At the MACE-MPA-0 (machine-learned potential) level, BaPbSr2Sn4O12 in P4/mmm shows a unit-cell volume (20 atoms) of 281.1 Å³. According to LDA, monoclinic Al₂CdIn₂O₈Zn in Cm, no. 8 has a unit-cell volume (28 atoms) of 319.9 Å³.